Computed values

crystal, symmetry, case, functional, remark, result
K2HgSiS4, C2, -, r2SCAN+rVV10, -, electron mass 9° off the ab-plane normal 0.49 m₀; effective electron mass at 9° to the a direction 1.3 m₀; electron effective mass along b 1.6 m₀
Bi1 Sr4 Te3, Pm-3m, "I atom occupying a Te lattice site, 1 in 12", GGA-PBEsol, -, "near-Fermi-level density of states (DOS, window half-width ≈ 0.4 eV) 0.442 states/eV per atom"
ordered LaPd2Ga1.5Al0.5, P-4m2, "neutral Pd vacancy defect (site 3 of 3), 30-atom cell", MS0, -, "near-Fermi-level density of states (DOS, window half-width ≈ 0.4 eV) 0.665 states/eV per atom"
TaTe4I, P-1, -, r2SCAN+rVV10, -, I quadrupolar coupling magnitude 573 MHz; I NQR frequency ν_NQR (highest line) 170 MHz
CoTi2O4, I41/a, -, r2SCAN+U, -, bulk modulus B_0 175 GPa
Ni2TaGa, Fm-3m, -, r2SCAN meta-GGA, -, Ni 3d contribution to N(E_F) in states per eV per Ni atom 0.49; Ta 5d contribution to N(E_F) in states per eV per Ta atom 0.62; Ga 4s contribution to N(E_F) in states per eV per Ga atom 0.012; Ga 4p contribution to N(E_F) in states per eV per Ga atom 0.19
tetragonal ZrS (001)/monoclinic V2O5 (001) stack, -, -, r2SCAN+rVV10, this method failed a lab check: work of separation, separation work 1.49 J/m2
Bi1 Gd4 O4 Sb1, P4/mmm, 1 + 1 superlattice, MACE-MPA-0 (machine-learned potential), -, "polycrystalline shear modulus in the Voigt-Reuss-Hill approximation 32.82 GPa; VRH-averaged elastic modulus E 85.68 GPa; Poisson's ratio (Voigt–Reuss–Hill average) 0.305; speed of sound (longitudinal, polycrystalline) 3.783 km/s; transverse sound velocity v_t of the polycrystalline aggregate 2.003 km/s; θ_D^el 242.4 K"
Hf3Ni2Si3, Cmcm, -, "r2SCAN, quasi-harmonic to first order", -, "r²SCAN orientation-averaged coefficient of linear thermal expansion at room temperature 8.0 10⁻⁶/K; mean linear CTE (300–1000 K, r2SCAN) 8.6 10⁻⁶/K; Grüneisen γ (300 K, r²SCAN) 1.69; constant-volume thermal pressure coefficient at room temperature from the r2SCAN functional 4.20 MPa/K"
double perovskite Cs2NaSmCl6, -, -, r2SCAN+rVV10, -, bulk modulus B_0 24 GPa
Ag1 As2 Sm1, Pnma, -, r2SCAN meta-GGA, -, average interband dielectric loss factor ε″ over the 800–2500 nm band 14
Al2 In4 N3 P3, P3m1, -, MACE-MPA-0 (machine-learned potential), -, V/N 18.8 Å^3/atom
ordered Mg0.25Cd0.5Zn0.25Te, P3m1, -, GGA-PBEsol, -, V/N 32.4 Å^3/atom
ordered Hg0.5Zn0.5Te, R3m, at 300 K, r2SCAN+rVV10, -, cutoff frequency for 50% of the phonon heat transport in 100 nm grains 50 1/cm; cutoff frequency for 90% of the phonon heat transport in 100 nm grains 86 1/cm
Ti6Pd5Al, Immm, -, r2SCAN meta-GGA, -, Pd–Al nearest-neighbor distance 2.72 angstrom; Ti–Pd nearest-neighbor distance 2.75 angstrom; first-neighbor distance r(Ti–Ti) 2.77 angstrom
hexagonal GaN (11-20) deposited on tetragonal InGaP2 (112) [zincblende (110)], -, -, r2SCAN+rVV10 with HSE06 band edges, -, valence band offset of the film with respect to the substrate -1.36 eV; conduction band offset of the film with respect to the substrate 0.06 eV